First-principles data

Ti₆MnAl₂ (space group P6̄2m)
functional: r²SCAN
states at the Fermi level per eV per atom of its element (Ti 3d): 0.94
states at the Fermi level per eV per atom of its element (Mn 3d): 0.44
states at the Fermi level per eV per atom of its element (Al 3p): 0.25